Simulation summary

Formula, Method, Remark, Result
Au(111)/GaPO4(01−12) (berlinite type), r²SCAN+rVV10, this method failed a lab check: a work of adhesion's change between two substrates, work of separation W_sep 0.36 J/m^2; work of adhesion (capped at twice the metal surface energy) 0.36 J/m^2; contact angle (CA) 135 deg
BeTe(110) covered by TaO2(100), r²SCAN+rVV10, this method failed a lab check: work of separation, work of separation W_sep 0.546 J/m^2
Pm-3m Ti3AlC(100) on Pm-3m LaMg(100), r²SCAN+rVV10, -, work of separation W_sep 2.16 J/m^2; minimum distance across the interface d_min 2.55 Å; work function difference (Ti3AlC minus LaMg) 1.90 eV
Ni(111) on Pt-ended PtCoO2(0001) (delafossite structure), r²SCAN+rVV10, -, work of separation W_sep 5.49 J/m^2; work of adhesion (capped at twice the metal surface energy) 4.94 J/m^2; contact angle (CA) 0 deg; interfacial distance 2.18 Å
BaSiF6(11-20) covered by CuAlS2(101), r²SCAN+rVV10, -, work of separation W_sep 0.332 J/m^2; minimum distance across the interface d_min 1.82 Å; interface dipole 1.44 eV
Pm-3m TmTl(100) on I4/mcm Co2B(211), r²SCAN+rVV10, -, work of separation W_sep 4.41 J/m^2; minimum distance across the interface d_min 2.52 Å; work function difference (TmTl minus Co2B) -1.52 eV
WS2(0001) covered by trigonal Si3N4(10-10), r²SCAN+rVV10, -, work of separation W_sep 0.628 J/m^2; minimum distance across the interface d_min 2.33 Å; interface dipole 1.03 eV
F-43m SiC(110) on Pm-3m KZnF3(100), r²SCAN+rVV10, -, work of separation W_sep 2.64 J/m^2; minimum distance across the interface d_min 1.65 Å; interface dipole 2.30 eV
CoPt(001) covered by Li(100), r²SCAN+rVV10, -, work of separation W_sep 3.27 J/m^2; minimum distance across the interface d_min 2.55 Å; work function difference (Li minus CoPt) -2.16 eV
HfSe3(001) covered by ferroelectric orthorhombic ZrO2(100), r²SCAN+rVV10, -, work of separation W_sep 0.36 J/m^2; minimum distance across the interface d_min 3.08 Å; interface dipole 0.76 eV
"Fm-3m Ag(100) on Fm-3m ZrC(100), fit 2", r²SCAN+rVV10, -, work of separation W_sep 1.59 J/m^2; minimum distance across the interface d_min 2.31 Å; work function difference (Ag minus ZrC) 0.182 eV
"Cu(100) covered by AuSn4(010), lattice match 2", r²SCAN+rVV10, -, work of separation W_sep 1.84 J/m^2; minimum distance across the interface d_min 2.56 Å; work function difference (AuSn4 minus Cu) -0.312 eV
BAs(110) covered by W2C(010), r²SCAN+rVV10, this method failed a lab check: work of separation, work of separation W_sep 3.82 J/m^2
"ZnSiAs2(100) covered by Si3Ge(110) [diamond structure (100)], lattice match 3", r²SCAN+rVV10, -, ideal work of separation 2.85 J/m^2; closest atomic contact across the interface 2.32 Å
TmOI(001) covered by Y2SiO5(11-1), r²SCAN+rVV10, -, work of separation W_sep 0.31 J/m^2; minimum distance across the interface d_min 3.11 Å; interface dipole 0.14 eV
P42/nmc ZrO2(100) on Ia-3 Lu2O3(110), r²SCAN+rVV10, -, work of separation W_sep 3.37 J/m^2; minimum distance across the interface d_min 2.09 Å; interface dipole 0.56 eV